Simulation summary

formula; space group; case; theory; *H2O adsorption energy ΔE from r2SCAN [eV]
Co21Sn2B6; Fm-3m; (111) face; r2SCAN meta-GGA; -0.68